First-principles data

HSE06+BSE gives an atomically thin sheet of H<sub>3</sub>CdSI<sub>3</sub> in No. 1 (1 layer thick) a binding energy of the lowest Q = 0 exciton of 1.542 eV and an E<sub>opt</sub> (first bright exciton) of 2.347 eV.